compound  space group  system  functional  result
Fe2TiSi  Fm-3m  H_{i} defect, at the chemical potential limit most favorable to the defect  r2SCAN with HSE06 band edges  ΔHf (EF = E_VBM + Eg/2) 2.06 eV
RbAs2Cl8  C2/m  -  r2SCAN+rVV10 shifted to the HSE06 gap  direct-transition absorption onset at α = 10 × 10⁴ cm⁻¹ 1.64 eV; ideal solar cell efficiency for a 0.5 μm thick absorber with direct absorption only 21.4 %
CdF2(111)/Pt(111) interface  -  -  r2SCAN+rVV10 with HSE06 band edges  φBn 1.36 eV
Pt3Cu2Ga  Cmmm  -  DFT-r2SCAN  number of 5d electrons per platinum atom in filled states 9.1; normalized first moment of the occupied Pt 5d projected density of states about EF -3.36 eV; number of 3d electrons per copper atom in filled states 9.7; normalized first moment of the occupied Cu 3d projected density of states about EF -2.40 eV; number of 4s electrons per gallium atom in filled states 1.1; normalized first moment of the occupied Ga 4s projected density of states about EF -7.73 eV
Y2Co3RuGe4  P-4m2  -  MS0  spin polarisation in the vicinity of the Fermi level 11.12 %; largest single-site spin moment (m_max) 0.746 μ_B
CoPtGa2O6  Ibca  -  r2SCAN+U  average volume per atom 10 Å3/atom
Y3Mg3Cu2Ga  P-62m  -  DFT-r2SCAN  Y 4d PDOS at EF (states/eV/Y atom) 1.08; Cu 3d PDOS at EF (states/eV/Cu atom) 0.076; Ga 4s PDOS at EF (states/eV/Ga atom) 0.013; Ga 4p PDOS at EF (states/eV/Ga atom) 0.77
DyPdGe  Imm2  -  DFT-r2SCAN  average Bader volume per Dy atom 16.3 Å^3; average Bader volume per Pd atom 21.5 Å^3; average Bader volume per Ge atom 20.1 Å^3